| Compound | Space group | Functional | Result |
|---|---|---|---|
| ScHf3Mn8 | Cm | r²SCAN | energy above the convex hull 36 meV atom⁻¹; energy of cohesion 4.22 eV per atom; D(E_F) 0.64 per eV per atom; band value of the electronic specific heat coefficient 18.2 mJ/(mol K²); D_calc 8.78 g/cc; formation energy with SOC -0.145 eV per atom |
| Ti₂FeIr | Fm3̄m | r²SCAN | energy above the convex hull 0.0 meV atom⁻¹; energy of cohesion 5.96 eV per atom; D(E_F) 0.48 per eV per atom; band value of the electronic specific heat coefficient 4.48 mJ/(mol K²); D_calc 10.03 g/cc; formation energy with SOC -0.671 eV per atom |
| Sc₁₀Ga₃Te₃ | P6̄2m | r²SCAN | energy above the convex hull 25 meV atom⁻¹; energy of cohesion 4.29 eV per atom; D(E_F) 0.57 per eV per atom; band value of the electronic specific heat coefficient 21.6 mJ/(mol K²); D_calc 4.99 g/cc; formation energy with SOC -0.811 eV per atom |
| Ti₂Si | P6₃/mmc | r²SCAN | energy above the convex hull 57 meV atom⁻¹; energy of cohesion 5.34 eV per atom; D(E_F) 0.11 per eV per atom; band value of the electronic specific heat coefficient 0.78 mJ/(mol K²); D_calc 4.58 g/cc |
| Cs₂MnCr₃F₁₂ | R3̄m | r2SCAN+U | energy above the convex hull 0.0 meV atom⁻¹; D(E_F) 0.24 per eV per atom; band value of the electronic specific heat coefficient 9.9 mJ/(mol K²); D_calc 4.04 g/cc |
| TiMnFeGe | F-43m | r²SCAN | energy above the convex hull 184 meV atom⁻¹; energy of cohesion 4.37 eV per atom; D(E_F) 0.47 per eV per atom; band value of the electronic specific heat coefficient 4.44 mJ/(mol K²); D_calc 7.03 g/cc |
| Y₄Cu₂AuSb₈ | I4̄2m | r²SCAN | energy above the convex hull 37 meV atom⁻¹; energy of cohesion 3.93 eV per atom; D(E_F) 0.29 per eV per atom; band value of the electronic specific heat coefficient 10.2 mJ/(mol K²); D_calc 7.48 g/cc; formation energy with SOC -0.734 eV per atom |
| Sr₂NiAs₃ | Fmmm | r²SCAN | energy above the convex hull 108 meV atom⁻¹; energy of cohesion 3.68 eV per atom; D(E_F) 0.46 per eV per atom; band value of the electronic specific heat coefficient 6.48 mJ/(mol K²); D_calc 5.31 g/cc |
| CrMnPt₁₄ | P4/mmm | r²SCAN | energy above the convex hull 12 meV atom⁻¹; energy of cohesion 5.61 eV per atom; D(E_F) 1.21 per eV per atom; band value of the electronic specific heat coefficient 45.6 mJ/(mol K²); D_calc 19.52 g/cc; formation energy with SOC -0.207 eV per atom |
| ZrPt₈ | I4/mmm | r²SCAN | energy above the convex hull 0.0 meV atom⁻¹; energy of cohesion 6.23 eV per atom; D(E_F) 0.93 per eV per atom; band value of the electronic specific heat coefficient 19.62 mJ/(mol K²); D_calc 19.39 g/cc; formation energy with SOC -0.520 eV per atom |
| La₃Ge₃Si | Imm2 | r²SCAN | energy above the convex hull 36 meV atom⁻¹; energy of cohesion 4.85 eV per atom; D(E_F) 0.50 per eV per atom; band value of the electronic specific heat coefficient 8.26 mJ/(mol K²); D_calc 6.24 g/cc |
| Cs₂Pa₃UO₁₂ | R3̄m | r²SCAN | energy above the convex hull 70 meV atom⁻¹; energy of cohesion 6.62 eV per atom; D(E_F) 0.53 per eV per atom; band value of the electronic specific heat coefficient 22.5 mJ/(mol K²); D_calc 6.32 g/cc; formation energy with SOC -3.325 eV per atom |